Computed values

- ErPt2Si2 in I4/mmm: r²SCAN volume 17.4 Å³ per atom
- VNbCN in R3m: GGA-PBEsol resistivity times mean free path, ρλ (in the basal plane) 7.787 10⁻¹⁶ Ω m², resistivity times mean free path, ρλ (along c) 15.00 10⁻¹⁶ Ω m²
- HgNa2O2 in I4/mmm, #139: GGA-PBEsol (remark: without LO-TO splitting) top optical phonon 622 cm⁻¹
- Pu3Ru2In in P4/mmm: GGA-PBE net moment 2.39 μB per atom
- L21 SnZrRh2: r²SCAN volume 17.1 Å³ per atom
- Os2LuSi2 in I4/mmm, #139: GGA-PBEsol rise of the phonon-limited resistivity with temperature at 300 K 0.37 % per K
- Pb3La in Pm-3m, #221, at 4 GPa: GGA-PBE density of states within about 0.2 eV of the Fermi level 0.662 states/eV per atom
- NiBaP2 in Cmcm, #63: HSE calculated band gap 1.19 eV